Q: What does SevenNet-0 (machine-learned potential) give for HfNbC2 [R-3m]?
A: The formation energy is -0.80 eV/atom.

Q: What does PBE0 give for scheelite-type lutetium arsenate?
A: The calculated bandgap is 6.68 eV.